Calculated properties

r2SCAN+SOC run on Fe4Ni5 (#139) finished: spin magnetisation = 1.81 T
r2SCAN+SOC run on CoRuSe4 (#14) finished: spin magnetisation = 0.11 T
r2SCAN+SOC run on Hf4Co2IrCu (#166) finished: spin magnetisation = 0.18 T
r2SCAN+SOC run on Fe3Ni3Rh2 (#47) finished: spin magnetisation = 1.56 T
r2SCAN+SOC run on huntite-type gadolinium aluminum borate finished: spin magnetisation = 0.45 T
r2SCAN+SOC run on Co5SiB2 (I4/mcm) finished: spin magnetisation = 0.85 T